DFT results

Within DFT (r2SCAN), Ti4AlSnC2 (P-6m2) is found to have a resistivity at 300 K of 15.1 μΩ cm.
Within DFT (r2SCAN), Co6CuAg (Pmm2) (P = 10 GPa) is found to have a longest distance from Co to its first shell of neighbours of 2.719 Å and a change in volume of -4.851 %.
A configurationally random alloy of AgSc0.767Al0.233O2 (R-3m) was studied in hybrid DFT (HSE06), where its computed band gap with spin-orbit coupling equals 3.33 eV.
CoNiSi (Pnma) was studied in r²SCAN + spin-orbit coupling, where its orbital moments (spins along c, Ni) equals 0.007 μB, its orbital moments (spins along a, Co) equals 0.020 μB and its orbital moments (spins along a, Ni) equals 0.007 μB.